Calculated properties

According to rev-vdW-DF2, InGaSe2Te (P3m1) has a unit cell volume (Z = 3) of 383.2 Å³. At the r2SCAN+D4 level, monoclinic NbTe5 (P2_1/m) shows a unit cell volume (Z = 4) of 784.3 Å³. According to PET-MAD-S 1.6 (machine-learned potential), rhombohedral TiWCN (R3m) has a unit-cell volume (hexagonal axes, 12 atoms) of 121.0 Å³. At the r2SCAN meta-GGA level, monoclinic Li3Sc2NpS6 (C2/m) shows a conventional cell volume (24 atoms) of 461.5 Å³. At the DFT (PBEsol) level, trigonal Ga6AsN5 (P31m) shows a unit cell volume (12 atoms) of 154.0 Å³. According to MACE-MPA-0 (machine-learned potential), orthorhombic Li5NBr2 (Immm) has a volume of the unit cell of 277.3 Å³, a number of atoms in the cell of 16 and a volume per atom of 17.33 Å³. According to r2SCAN meta-GGA, tetragonal RuPdNi2 (P4/mmm) (remark: doubtful: a missing or small moment may come from starting with too little spin, or none) has a conventional cell volume of 49.47 Å³, a number of formula units Z of 1 and a volume per atom of 12.37 Å³. At the optB86b-vdW level, tetragonal CaCu2GaGe (I4mm) shows a conventional cell volume of 175.6 Å³, a number of formula units Z of 2 and a volume per atom of 17.56 Å³.